Computed values

At the PBEsol+DMFT level, Ti2ZnO (Cmcm) shows an electronic heat capacity coefficient γ of 10.684 mJ/(mol K²).
At the PBEsol+DMFT level, Ti5Te6Se2 (C2/m) shows an electronic heat capacity coefficient γ of 34.87 mJ/(mol K²).
According to PBEsol+DMFT, MgIr3V2 (P4/mmm) has an electronic heat capacity coefficient γ of 17.658 mJ/(mol K²).
According to PBEsol+DMFT, Ta4TiVN6 (P-6) has an electronic heat capacity coefficient γ of 5.88 mJ/(mol K²).
According to PBEsol+DMFT, InZnCo2Ir2Hf2 (P-4m2) has an electronic heat capacity coefficient γ of 34.184 mJ/(mol K²).
According to PBEsol+DMFT, the (100) surface plane of AlCr5 (Cmmm) (thickness t = 8.2 Å) has an electronic heat capacity coefficient γ of 34.038 mJ/(mol K²).
According to PBEsol+DMFT, Ti4C2PSe (P-6m2) has an electronic heat capacity coefficient γ of 8.520 mJ/(mol K²).
At the PBEsol+DMFT level, VHf4N4 (I4/m) shows an electronic heat capacity coefficient γ of 13.572 mJ/(mol K²).
At the PBEsol+DMFT level, CrCo3 (P63/mmc) shows an electronic heat capacity coefficient γ of 17.412 mJ/(mol K²).
At the PBEsol+DMFT level, NiCaC2 (Amm2) shows an electronic heat capacity coefficient γ of 1.220 mJ/(mol K²).
According to PBEsol+DMFT, BaRh2GaAs (I4mm) (+0.5% biaxial strain in the (100) plane) has an electronic heat capacity coefficient γ of 3.500 mJ/(mol K²).
At the PBEsol+DMFT level, V4Fe5Al (P4/mmm) shows an electronic heat capacity coefficient γ of 91.69 mJ/(mol K²).
At the PBEsol+DMFT level, NiFe2B2 (Immm) shows an electronic heat capacity coefficient γ of 48.095 mJ/(mol K²).
According to PBEsol+DMFT, L12 Pd3V (+4.5% strain along the [001] axis, no transverse cell relaxation) (remark: doubtful: differences from other cells or methods may come from unequal k-meshes, smearings or other settings) has an electronic heat capacity coefficient γ of 80.08 mJ/(mol K²).
According to PBEsol+DMFT, Ni3Sb (P63/mmc) (at 20 GPa) has an electronic heat capacity coefficient γ of 9.228 mJ/(mol K²).
According to PBEsol+DMFT, the (11-20) surface plane of PdPtSrO6 (P312) (thickness t = 7.8 Å) has an electronic heat capacity coefficient γ of 9.135 mJ/(mol K²).